Compound & Space group & System & Functional & κ_lat [W/(m K)] & Isotopically pure κph [W/(m K)] & κ_lat (grain size 100 nm) [W/(m K)] & Lattice thermal diffusivity αL [mm²/s] & Heat capacity at constant volume (Cv) [MJ/(m³ K)] \\
\hline
Sr4LaO(BO3)3 & Cm & at 300 K & r2SCAN & 1.3 & 1.3 & 1.2 & 0.64 & 2.03 \\